r2SCAN+rVV10 gives Pr$_2$Sc$_3$S$_6$ in C2/m, no. 12 a heat of formation of -2.27 eV/atom. r²SCAN gives CuGaCr4Se8 in F-43m a vibrational free energy F$_{vib}$ at T = 50 K of 33 meV/atom, a vibrational free energy F$_{vib}$ at T = 100 K of 30 meV/atom, a vibrational free energy F$_{vib}$ at T = 200 K of 12 meV/atom, a vibrational free energy F$_{vib}$ at T = 298 K of -16 meV/atom, a vibrational free energy F$_{vib}$ at T = 600 K of -144 meV/atom and a vibrational free energy F$_{vib}$ at T = 1000 K of -374 meV/atom. r2SCAN + spin-orbit coupling gives holes in CsSCN in Pnma a maximum PF/τ at 300 K of 18 ×10¹⁰ W/(m K² s), a maximum PF/τ at 600 K of 22 ×10¹⁰ W/(m K² s) and a maximum PF/τ at 900 K of 21 ×10¹⁰ W/(m K² s). r²SCAN predicts that InRuO$_4$ in P2/c, no. 13 (at 600 K) has a cubic-to-harmonic force ratio in percent at classical thermal displacements of 21, a Γ$_{4ph}$ as a percentage of Γ$_{total}$ for heat-carrying phonons of 8 and a coherence contribution to lattice thermal conductivity in percent of 7. r²SCAN gives Y$_8$SiP$_3$Se$_4$ in R$\bar{3}$m, no. 166 a C$_{11}$ of 154 GPa, a C$_{12}$ of 40.6 GPa, a C$_{13}$ of 53.9 GPa, a C$_{33}$ of 134 GPa, a C$_{44}$ of 68.2 GPa and a C$_{14}$ of -19.5 GPa. r2SCAN+rVV10 predicts that Na$_2$PaTe$_3$ in C2/m, no. 12 has a minimum protactinium–tellurium bond distance d$_{min}$ of 3.09 Å and a minimum sodium–tellurium bond distance d$_{min}$ of 3.15 Å. r2SCAN+rVV10 predicts that Cs$_2$CrH$_5$ in P4/mmm, no. 123 has a particle elongation (Gibbs–Wulff construction) of 1.14, a flatness of the equilibrium crystal shape of 1, a proportion of the equilibrium particle surface occupied by the dominant facet type of 49 %, an area-weighted mean surface energy from the Wulff construction of 0.31 J/m², a 5 nm particle formation energy of -0.187 eV/atom and a sphericity of the equilibrium crystal shape of 0.915. r2SCAN+rVV10 predicts that KPb$_2$Cl$_6$ in P4$_2$/mnm, no. 136 has a N(E$_F$) of 0.28 per eV per atom. r2SCAN+U predicts that RbTlPuCl$_6$ in Cc, no. 9 has an energy above the convex hull of 2 meV/atom and a mass density of 4.46 g/cc. r²SCAN predicts that Ni$_2$Ga in C2/m, no. 12 (remark: metallic, and in good metals electrons carry most of the heat) has a bulk modulus divided by modulus of rigidity of 2.48, a speed of longitudinal sound waves of 5.70 km s⁻¹, a transverse wave speed c$_T$ of 2.92 km s⁻¹, a Debye-averaged speed of sound of 3.27 km s⁻¹, a Debye characteristic temperature of 433 K and a κ$_L$,min of 1.3 W m⁻¹ K⁻¹. r²SCAN gives Zr4BiSbAs2 in P-6m2 (remark: metallic, and in good metals electrons carry most of the heat) a bulk modulus divided by modulus of rigidity of 1.79, a speed of longitudinal sound waves of 4.99 km s⁻¹, a transverse wave speed c$_T$ of 2.83 km s⁻¹, a Debye-averaged speed of sound of 3.14 km s⁻¹, a Debye characteristic temperature of 330 K and a κ$_L$,min of 0.74 W m⁻¹ K⁻¹. r2SCAN+rVV10 gives Ca2BrClF2 in P4mm (at 300 K) a cubic-to-harmonic force ratio in percent at classical thermal displacements of 17, a Γ$_{4ph}$ as a percentage of Γ$_{total}$ for heat-carrying phonons of 9 and a coherence contribution to lattice thermal conductivity in percent of 6. r2SCAN+U predicts that KCo$_4$(PO$_4$)$_3$ in Pnnm, no. 58 has a magnetization of 0.28 T. revTPSS gives K2Cd(CN)4 in Fd-3m a shear modulus (isotropic average) of 3.44 GPa, a polycrystalline elastic modulus E of 9.51 GPa, a ν (polycrystalline) of 0.383, a C$_{11}$ of 19.1 GPa, a C$_{12}$ of 10.8 GPa and a C$_{13}$ of 10.8 GPa. r²SCAN gives La$_{12}$Cu$_5$Ga in Immm, no. 71 an avg. Bader charge (La) of 0.73 e, an avg. Bader charge (Cu) of -1.39 e and an avg. Bader charge (Ga) of -1.85 e. r²SCAN gives Ag$_2$Au$_4$Ga$_3$ in Cmce, no. 64 a worst-axis ρ$_{0λ}$ of 15.8 ×10⁻¹⁶ Ω m². PBEsol gives CaYSbS in R3m, no. 160 a frequency of the lowest Γ-point optical mode (negative values denote imaginary frequencies) of 126.5 1/cm. r2SCAN with HSE06 band edges gives the N$_{\mathrm{Te}}$ defect in Cu$_2$In$_2$TeS$_3$ in C2, no. 5 (in the growth that favours it most) a defect formation enthalpy with the Fermi energy at midgap of 2.74 eV. LDA gives Ba2IrO4 in I4/mmm a density of electronic states g(E) within roughly 0.4 eV on either side of the Fermi level of 0.496 states/eV per atom. r2SCAN+U gives KFe$_3$F$_9$ in Amm2, no. 38 a magnetic moment per atom of 0.00 μB per atom. r2SCAN+rVV10 predicts that RbCaBi in P4/nmm, no. 129 has a m$_e$* of 0.19 m_e. r2SCAN with HSE06 band edges predicts that the Sb$_{\mathrm{Te}}$ defect in Mg$_3$TeO$_6$ (magnesium orthotellurate) in R$\bar{3}$, no. 148 (site 3a at 0 0 0) (remark: further charges may be stable) has a luminescence band width at 300 K for capture of an electron by the defect with charge 0 of 0.76 eV. r²SCAN predicts that TaNbCAs in P$\bar{3}$m1, no. 164 has a N(E$_F$) of 0.31 per eV per atom. r²SCAN predicts that Ba$_2$As$_6$O$_{11}$ in P$\bar{1}$, no. 2 has a DOS effective mass m$_d$* of the conduction band of 5.0 m_e, an effective density of states at the conduction band edge at 300 K of 2.8e+20 cm⁻³, an energy separation to the next conduction band of 0.18 eV, a hole mass of 6.7 m_e, a hole density-of-states effective mass of 6.1 m_e and a valence-band effective DOS at 300 K of 3.8e+20 cm⁻³.